Simulation summary

| crystal | symmetry | system | theory | result |
|---|---|---|---|---|
| monoclinic Ba2HO6Re | Cm, #8 | - | r2SCAN meta-GGA | electron mass (along b) 1.6 m_e; electron mass (at 12° from c) 1.9 m_e; electron mass (at 12° from the normal to the bc plane) 2.1 m_e |
| tetragonal O5PaRb4(110) | I4, #79 | - | r2SCAN meta-GGA | surface ionization energy 2.98 eV |
| Na2Sn4O9 | P-3c1 | - | an optimally tuned hybrid (PBE-based) | tuned share of exact exchange at short range 26.8 %; spread of the Wannier function that it's tuned on 0.95 Å² |
| monoclinic Ga3GePt8 | Pm, #6 | - | r2SCAN meta-GGA | states at Fermi level with spin-orbit coupling 0.33 per eV per atom |
| CrCo2 | Cmcm | - | r2SCAN meta-GGA | formation energy 0.21 eV per atom |
| hexagonal PbSiSn2 | P-6m2, #187 | -2% [0001] uniaxial strain | HSE06 hybrid DFT | lowest optical phonon at the zone centre (negative if imaginary) 20.90 cm⁻¹ |
| tetragonal AuCoNb2 | P4/mmm, #123 | - | r2SCAN + SOC | orbital moments (spins along c, Co) 0.062 μB; orbital moments (spins along a, Co) 0.054 μB |
| triclinic C5H11Cl3GaN | P-1, #2 | - | r2SCAN+rVV10 | elastic constant (C45) 1.2 GPa; elastic constant (C46) 0.1 GPa; elastic constant (C56) -0.2 GPa |